Simulation summary

crystal	symmetry	functional	unit cell volume (10 atoms) [Å³]
Ca2La2InSnGe4	P2/m	SevenNet-l3i5 (machine-learned potential)	256.6